{"compound": "FexAl1−xF3 (x = 0.5)", "space_group": "R-3c, rhombohedral", "system": "random alloy", "method": "r2SCAN+U", "average volume per atom [Å³/atom]": 11.7}
{"compound": "Rb3PbCl5", "space_group": "Pnma, orthorhombic", "method": "r2SCAN+rVV10", "distance between the nearest lead and chlorine atoms [angstrom]": 2.76, "distance between the nearest rubidium and chlorine atoms [angstrom]": 3.19}
{"compound": "Ba2Mn3As2O2", "space_group": "I4/mmm, tetragonal", "method": "r2SCAN", "distance between the nearest manganese and oxygen atoms [angstrom]": 2.11, "distance between the nearest manganese and arsenic atoms [angstrom]": 2.57, "distance between the nearest barium and oxygen atoms [angstrom]": 2.76}
{"compound": "Sr2Bi2Te5", "space_group": "P-3m1, trigonal", "method": "r2SCAN and r2SCAN+rVV10", "clamped-ion dielectric permittivity ε(∞)": 11.8, "ionic contribution to the dielectric constant": 20.3, "refr. index": 3.43, "birefringence": 0.681, "normal-incidence reflectivity from ε_∞": 0.301, "electronic dipole polarizability [Å³ per formula unit]": 60.4}
{"compound": "non-crystalline In–Sn–Al–O (16.3 at.% In, 11 at.% Sn, 10.6 at.% Al and 62.2 at.% O)", "method": "r2SCAN", "remark": "a learned potential made the glass", "static relative permittivity": 13.398}
{"compound": "cubic double perovskite Sr2MgTeO6", "method": "r2SCAN", "average Bader charge of Sr [e]": 1.64, "average Bader charge of Mg [e]": 1.77, "average Bader charge of Te [e]": 3.48, "average Bader charge of O [e]": -1.42}
{"compound": "Cu3AsSe4", "space_group": "P-43m, cubic", "method": "PBEsol", "VRH Poisson's ratio": 0.390, "polycrystalline longitudinal elastic wave velocity v_l [km s⁻¹]": 4.196, "polycrystalline shear wave velocity [km s⁻¹]": 1.780, "Θ_D (elastic) [K]": 215.4, "measured": "Cu3AsSe4 (I-42m): longitudinal speed of sound = 3.5 km/s (298 K, ultrasound), transverse speed of sound = 2.1 km/s (298 K, ultrasound); Cu3AsSe4 (sphalerite, F-43m): Debye temperature = 169 K"}
{"compound": "Na2Ga2O2SSe", "space_group": "Pm, monoclinic", "method": "PBEsol", "formation energy [eV atom⁻¹]": -1.41}
{"compound": "NaAs3O4Br2", "space_group": "Amm2", "method": "rSCAN", "calculated E_g (direct) [eV]": 1.891}
{"compound": "CoCu14In", "space_group": "Amm2, orthorhombic", "method": "r2SCAN", "average QTAIM atomic volume of Co [Å^3]": 12.0, "average QTAIM atomic volume of Cu [Å^3]": 11.8, "average QTAIM atomic volume of In [Å^3]": 14.7}
{"compound": "BaHo2ZnO5", "space_group": "Pnma, orthorhombic", "method": "r2SCAN", "average Bader charge of Ba [e]": 1.54, "average Bader charge of Ho [e]": 2.15, "average Bader charge of Zn [e]": 1.23, "average Bader charge of O [e]": -1.41}
{"compound": "perovskite LaRhO3", "system": "C_O defect, 4c site at fractional coordinates (0.48, 0.25, 0.6), growth optimized for forming this defect", "method": "r2SCAN with HSE06 band edges", "remark": "further charges may be stable", "defect formation energy at the valence band maximum (q = +1) [eV]": 4.46, "defect formation energy at the valence band maximum (q = 0) [eV]": 5.70}
{"compound": "vacancy-ordered double perovskite Cs2HfI6", "method": "G0W0 with spin-orbit coupling", "calculated band gap [eV]": 3.82}
{"compound": "Mg3HgS4", "space_group": "P-43m, cubic", "system": "electrons", "method": "HSE06 with spin–orbit coupling", "thermoelectric power at room temperature and a carrier density of 1e+18 cm⁻³ [μV K⁻¹]": -307, "thermoelectric power at room temperature and a carrier density of 1e+19 cm⁻³ [μV K⁻¹]": -131, "thermoelectric power at room temperature and a carrier density of 1e+20 cm⁻³ [μV K⁻¹]": -35}
{"compound": "BaSiO3(001) [P2_12_12_1]/CaMg2Bi2(0001) [P-3m1] junction, lattice match 2", "method": "r2SCAN+rVV10 with HSE06 band edges", "VBO (BaSiO3 relative to CaMg2Bi2) [eV]": -5.06, "CBO (BaSiO3 relative to CaMg2Bi2) [eV]": 0.829}
{"compound": "SrMg2Sn4", "space_group": "C2/c", "method": "r2SCAN", "electronic density of states N(E_F) with SO coupling [per eV per atom]": 0.39}